Calculated properties

Q: What does r2SCAN with HSE06 band edges give for substitutional selenium on the phosphorus site in barium phosphide (BaP$_{10}$) (Cmc2$_1$) (at (0, 0.19, 0.58), Wyckoff 4a)?
A: The full width at half maximum of the emission band at 300 K for hole capture at charge 0 is 0.44 eV.

Q: What does LDA give for tin zinc selenide (SnZnSe$_2$) (P6$_3$mc)?
A: The computed electronic band gap is 0.15 eV.

Q: What does HSE06 give for hydrogen in an interstitial position in hafnium oxide (HfO$_2$) (Pca2$_1$)?
A: The transition level (1+/1−) above E$_v$ is 4.06 eV and the transition level (1+/1−) below E$_c$ is 2.03 eV.

Task: estimate the r²SCAN result for PrOsPO (P4/nmm) (remark: metallic, and in good metals electrons carry most of the heat).
Answer: B/G 2.18, compressional wave velocity 4.66 km s⁻¹, shear wave velocity 2.49 km s⁻¹, mean sound speed 2.78 km s⁻¹, Debye temperature (Θ$_D$) 321 K and minimum lattice thermal conductivity κ$_{min}$ 0.81 W/m·K

Task: estimate the PBEsol result for Hf$_2$N$_2$Te (Immm).
Answer: frequency of the lowest Γ-point optical mode (negative values denote imaginary frequencies) 29.32 1/cm

Task: estimate the r²SCAN result for Ti3NiIr2ZnAl2 (Amm2) (remark: metallic, and in good metals electrons carry most of the heat).
Answer: B/G 2.23, compressional wave velocity 5.69 km s⁻¹, shear wave velocity 3.01 km s⁻¹, mean sound speed 3.37 km s⁻¹, Debye temperature (Θ$_D$) 410 K and minimum lattice thermal conductivity κ$_{min}$ 1.1 W/m·K

Q: What does r2SCAN+rVV10 with HSE06 band edges give for monolayer WSSe (Se side down) on PtTe2 (remark: this method failed a lab check: a barrier's change between two contacts, against spectra)?
A: The E$_c$ − E$_F$ at the interface is 1.047 eV and the E$_F$ − E$_v$ at the interface is 0.883 eV.

Q: What does HSE06 give for Na$_2$CN$_2$ (C2/m) (remark: doubtful)?
A: The harmonic average of the effective mass of holes over crystal directions is 2.064 mₑ.

Q: What does PBEsol+DMFT give for cobalt aluminum germanide (Co$_2$Al$_2$Ge) (P-3m1)?
A: The largest long-lived d-shell local moment in the paramagnetic state is 0.126 Bohr magnetons, the largest instantaneous d-shell magnetic moment is 1.330 Bohr magnetons and the quasiparticle mass enhancement is 1.296.

Task: estimate the r2SCAN+rVV10 result for barium lanthanum platinum antimonide (BaLaPt$_2$Sb$_2$) (P-3m1).
Answer: Fermi-level DOS including spin-orbit effects 0.35 per eV per atom

Q: What does r²SCAN give for Bi2CdNpO8 (Cmmm)?
A: The Bi 6s projected DOS at the Fermi level (states/eV per Bi atom) is 0.18, the Bi 6p projected DOS at the Fermi level (states/eV per Bi atom) is 0.008, the Cd 4d projected DOS at the Fermi level (states/eV per Cd atom) is 0.003, the Np 6d projected DOS at the Fermi level (states/eV per Np atom) is 0.026, the Np 5f projected DOS at the Fermi level (states/eV per Np atom) is 0.33 and the O 2p projected DOS at the Fermi level (states/eV per O atom) is 0.11.

Q: What does r²SCAN give for the (100) surface of NdSF (P4/nmm) (5.8 Å film) (remark: doubtful: the cell isn't fully relaxed)?
A: The max. atomic spin moment m$_s$ is 3.009 Bohr magnetons.

Task: estimate the SevenNet-l3i5 (machine-learned potential) result for barium indium oxide (BaIn$_4$O$_7$) (Pmmn).
Answer: frequency of the lowest Γ-point optical mode (negative values denote imaginary frequencies) 36.99 1/cm

Task: estimate the r²SCAN result for Cu$_2$ZnSnSeS$_3$ (P1).
Answer: Frohlich constant for electrons 0.129, polaron binding energy for electrons 4.3 meV, polaron-renormalized electron effective mass 0.10 mₑ, Fröhlich coupling constant α for holes 0.312, polaronic binding energy of a hole 11 meV and mean LO phonon frequency ω$_{LO}$ 34 meV

Task: estimate the vdW-DF-C09 result for CaAg4P2 (Cmmm) (+1.6% biaxial strain in the (001) plane, other dimensions held).
Answer: electronic DOS in a window of about ±0.2 eV centered on the Fermi energy 0.263 states/eV per atom, elastic strain energy 5.928 meV atom⁻¹ and average of the two in-plane principal stresses (tension taken as positive) 3.130 GPa

Q: What does r²SCAN give for the (101) surface of NdPdSn (Pnma) (ending in Nd over NdPdSn)?
A: The perpendicular relaxation of the outermost neodymium atoms away from the slab's central plane is -0.17 Å.